Computed values

PdSn$_2$ [I4/mcm] | DFT (r2SCAN) | cell volume (Z = 4) 252.9 Å³
Bi$_2$CdO$_6$ [Pmn2$_1$] | MACE-MPA-0 (machine-learned potential) | unit cell volume (18 atoms) 269.0 Å³
dicesium telluride (Cs$_2$Te) [Fm-3m] | r²SCAN+D4 | volume of the unit cell 713.1 Å³ | number of formula units Z 4
BiZr [P4/nmm] | DFT-PBEsol | cell volume V (4 atoms) 98.50 Å³
wurtzite boron monophosphide | PET-OMAD-S+D3(BJ) (machine-learned potential) | cell volume V 45.23 Å³ | number of atoms in the cell 4
SeSnTeZn [P6$_3$mc] | rVV10 | cell volume 249.5 Å³ | number of atoms in the cell 8 | volume per atom 31.18 Å³
As$_2$SSe$_2$ [C2/m] | r²SCAN+rVV10 | unit cell volume (20 atoms) 474.2 Å³
In2GaAsP2 [I-4m2] | optB86b-vdW | conventional cell volume 299.4 Å³ | number of formula units Z 2